Task: estimate the r²SCAN+U result for triclinic AgNiO5As (P-1).
Answer: distance to the next valence band of its spin 0.12 eV

Task: estimate the DFT-r2SCAN result for HfMoZn4 (F-43m).
Answer: calculated band gap 0.00 eV

Q: What does r²SCAN+rVV10 give for rhombohedral ErTlS2 (R-3m) (at 300 K)?
A: The frequency below which heat is carried (50%) is 64 cm-1 and the frequency below which heat is carried (90%) is 130 cm-1.

Task: estimate the r²SCAN with HSE06 band edges result for a S dopant on an As site (SAs) in monoclinic Rh2Ti2SbAs (Pm) (site 1b at 0.12 0.5 0.87).
Answer: transition level above valence band (+1/0) 1.48 eV and transition level below conduction band (+1/0) 0.01 eV

Q: What does r²SCAN+rVV10 give for rhombohedral BiHgAs (R3m)?
A: The electrons per atom (filled shells, As 4s) is 1.8, the band centre from the Fermi level (filled shells, As 4s) is -10.86 eV, the electrons per atom (filled shells, As 4p) is 3.6 and the band centre from the Fermi level (filled shells, As 4p) is -3.27 eV.

Q: What does r²SCAN+rVV10 give for orthorhombic MnAg2GeTe4 (Pmn2_1)?
A: The bulk over shear modulus is 3.42, the longitudinal sound speed is 3.27 km/s, the transverse sound speed is 1.50 km/s, the mean sound speed is 1.69 km/s, the Debye temperature is 161 K and the minimum lattice thermal conductivity is 0.36 W/(m K).

Task: estimate the DFT-HSE06 result for trigonal MnTlLiCl6 (P312).
Answer: calculated least direct gap 1.93 eV and calculated band gap with spin-orbit coupling 1.94 eV

Q: What does DFT-r2SCAN give for tetragonal Ni2LaGe3 (I4/mmm)?
A: The width of hyperbolic range is 0.00 eV and the mean interband ε2 from 800 to 2500 nm is 35.

Task: estimate the DFT-HSE06 result for interstitial O in YBi(PO4)2 (I-4m2).
Answer: transition level above valence band (+1/0) 0.74 eV, transition level below conduction band (+1/0) 5.50 eV, transition level above valence band (0/-2) 2.78 eV and transition level below conduction band (0/-2) 3.46 eV

Task: estimate the DFT-PBEsol result for orthorhombic Al2Ga2As3Sb (Cmm2) (+3% uniaxial strain along [010]) (remark: without LO-TO splitting).
Answer: top optical phonon 347 cm-1

Q: What does DFT-PBEsol give for a neutral O interstitial in Li2WF6 (P-31m) (27-atom cell)?
A: The density of states within about 0.4 eV of the Fermi level is 0.589 states/eV per atom.

Task: estimate the DFT-r2SCAN result for tetragonal RhBa2O4 (I4/mmm).
Answer: bulk modulus 119 GPa

Task: estimate the DFT-r2SCAN result for monoclinic Al5Pt6Mn (C2/m).
Answer: states at Fermi level with spin-orbit coupling 0.27 per eV per atom and cohesive energy with spin-orbit coupling 5.28 eV/atom

Q: What does DFT-r2SCAN give for triclinic Ho2ZnS2O14Te2 (P-1)?
A: The volume is 13.4 Å³/atom.

Q: What does DFT-r2SCAN give for orthorhombic InTiHf3 (Cmcm)?
A: The electrons per atom (filled shells, Hf 5d) is 3.1, the band centre from the Fermi level (filled shells, Hf 5d) is -1.53 eV, the electrons per atom (filled shells, Ti 3d) is 2.8, the band centre from the Fermi level (filled shells, Ti 3d) is -1.18 eV, the electrons per atom (filled shells, In 5s) is 1.1 and the band centre from the Fermi level (filled shells, In 5s) is -6.18 eV.

Task: estimate the r²SCAN+rVV10 with HSE06 band edges result for wurtzite-stannite Cu2CdSiSe4(110) contacted by monoclinic MoTe2(001) (remark: this method failed a lab check: a barrier's change between two metals on one substrate).
Answer: electron barrier 1.05 eV and hole barrier 0.52 eV